DFT results

Na5Nd4Si4O16F in I-4, Mg on Na's site, site 8g at 0.09 0.39 0.48, in the growth that favours it most by r2SCAN with HSE06 band edges (remark: further charges may be stable) -> E_form at the VBM (q = +1) -3.07 eV, E_form at the VBM (q = -1) 8.93 eV
KNaS in Pnma, Cl on S's site, in the growth that favours it most by r2SCAN with HSE06 band edges (remark: further charges may be stable) -> E_form at the VBM (q = +1) -2.06 eV, E_form at the VBM (q = 0) 1.48 eV
scheelite strontium tungstate in I4_1/a, F_O center, in the growth that favours it most by r2SCAN with HSE06 band edges -> E_form at the VBM (q = +1) -2.48 eV, E_form at the VBM (q = 0) 1.73 eV, E_form at the VBM (q = -1) 7.17 eV
PbFCl-type neodymium oxychloride, F_O center, in the growth that favours it most by r2SCAN with HSE06 band edges -> E_form at the VBM (q = +1) -4.79 eV, E_form at the VBM (q = 0) 0.82 eV, E_form at the VBM (q = -1) 6.82 eV, E_form at the VBM (q = -2) 13.20 eV, E_form at the VBM (q = -3) 19.78 eV
SmLi3Sb2 in P-3m1, H_i center, in the growth that favours it most by r2SCAN with HSE06 band edges -> E_form at the VBM (q = +1) 1.89 eV, E_form at the VBM (q = 0) 1.44 eV, E_form at the VBM (q = -1) 1.44 eV
K6Si2O7 in P21/c, Si vacancy, in the growth that favours it most by r2SCAN with HSE06 band edges -> E_form at the VBM (q = -4) 18.48 eV
GaAl3N4 in Pmn21, Ho on Ga's site, in the growth that favours it most by r2SCAN with HSE06 band edges -> E_form at the VBM (q = +1) 1.43 eV, E_form at the VBM (q = 0) 1.75 eV, E_form at the VBM (q = -1) 7.52 eV
Ba2Si5N8 in Pmn2_1, N_Si center, site 2a at 0 0.95 0.69, in the growth that favours it most by r2SCAN with HSE06 band edges (remark: further charges may be stable) -> E_form at the VBM (q = +1) 7.31 eV, E_form at the VBM (q = 0) 8.36 eV, E_form at the VBM (q = -1) 11.47 eV
calcium silicon nitride (CaSiN2) in Pbca, Ni_Ca center, site 8c at 0.24 0.51 0.57, in the growth that favours it most by r2SCAN with HSE06 band edges (remark: further charges may be stable) -> E_form at the VBM (q = +2) 1.25 eV, E_form at the VBM (q = 0) 1.65 eV, E_form at the VBM (q = -1) 3.79 eV, E_form at the VBM (q = -2) 6.87 eV, E_form at the VBM (q = -3) 11.59 eV, E_form at the VBM (q = -4) 16.22 eV
ScSbTe3 in Pnma, V_Sc center, in the growth that favours it most by r2SCAN+rVV10 with HSE06 band edges -> E_form at the VBM (q = +1) 1.13 eV, E_form at the VBM (q = 0) 1.69 eV, E_form at the VBM (q = -1) 1.71 eV, E_form at the VBM (q = -2) 2.42 eV, E_form at the VBM (q = -3) 2.79 eV
CaC2-type barium peroxide, C_O center, in equilibrium with the phases into which the crystal would decompose by r2SCAN with HSE06 band edges -> E_form at the VBM (q = +1) 4.13 eV, E_form at the VBM (q = 0) 5.26 eV, E_form at the VBM (q = -1) 8.95 eV, E_form at the VBM (q = -2) 13.14 eV
Sr4O(SeO3)Se2 in Pm, interstitial H, in the growth that favours it most by r2SCAN with HSE06 band edges -> E_form at the VBM (q = +1) -1.25 eV, E_form at the VBM (q = 0) 0.93 eV, E_form at the VBM (q = -1) 3.11 eV
magnesium antimonide (Mg3Sb2) in P-3m1, Zn_Mg center, site 2d at 1/3 2/3 0.37, in the growth that favours it most by r2SCAN+rVV10 with HSE06 band edges -> E_form at the VBM (q = 0) 0.00 eV
rhombohedral LaOF in R-3m, S on F's site, in the growth that favours it most by r2SCAN with HSE06 band edges (remark: further charges may be stable) -> E_form at the VBM (q = +3) -2.15 eV, E_form at the VBM (q = 0) 3.15 eV
HgCu2GeSeS3 in Cm, Mg_Cu center, in the growth that favours it most by r2SCAN with HSE06 band edges (remark: further charges may be stable) -> E_form at the VBM (q = +1) -0.07 eV, E_form at the VBM (q = 0) 0.87 eV
Ga4Y2Sr6O15 in C2, Zr_Y center, in the growth that favours it most by r2SCAN with HSE06 band edges (remark: further charges may be stable) -> E_form at the VBM (q = +1) -3.00 eV, E_form at the VBM (q = -1) 5.57 eV
Cd2TeSe in P-4m2, Te on Se's site, in the growth that favours it most by r2SCAN+rVV10 with HSE06 band edges -> E_form at the VBM (q = 0) -0.01 eV
orthorhombic CaTiO3 in Pnma, N on O's site, site 8d at 0.21 0.54 0.71, in the growth that favours it most by r2SCAN with HSE06 band edges (remark: further charges may be stable; By its imaginary polar vibration the perfect crystal would distort at 0 K, and these numbers are for the undistorted form) -> E_form at the VBM (q = +3) -3.27 eV, E_form at the VBM (q = +2) -1.09 eV, E_form at the VBM (q = +1) 1.19 eV, E_form at the VBM (q = 0) 2.38 eV, E_form at the VBM (q = -1) 4.06 eV
MgCdSi2P4 in I-4, C on P's site, in the growth that favours it most by r2SCAN with HSE06 band edges (remark: further charges may be stable) -> E_form at the VBM (q = 0) 2.88 eV, E_form at the VBM (q = -1) 3.16 eV
tetragonal BiOCl in P4/nmm, O vacancy, in the growth that favours it most by r2SCAN+rVV10 with HSE06 band edges (remark: further charges may be stable) -> E_form at the VBM (q = -4) 16.46 eV
TaLaBa2O6 in C2/m, Ti_Ta center, in the growth that favours it most by r2SCAN with HSE06 band edges -> E_form at the VBM (q = -2) 7.68 eV
Ca3Ge4 in P6_3/m, Si_Ge center, site 2d at 2/3 1/3 0.25, in the growth that favours it most by r2SCAN with HSE06 band edges -> E_form at the VBM (q = 0) -0.07 eV
RhSbAs in P21/c, O on As's site, in the growth that favours it most by r2SCAN with HSE06 band edges (remark: further charges may be stable) -> E_form at the VBM (q = +1) 1.56 eV, E_form at the VBM (q = 0) 1.98 eV, E_form at the VBM (q = -1) 2.36 eV
Sn2CdCaSe4 in P2/m, Li_Cd center, in the growth that favours it most by r2SCAN+rVV10 with HSE06 band edges (remark: Its formation energy is below zero at every Fermi level, so either the crystal takes up this defect in bulk, or a competing phase that would limit it isn't listed) -> E_form at the VBM (q = 0) -0.17 eV, E_form at the VBM (q = -1) -0.17 eV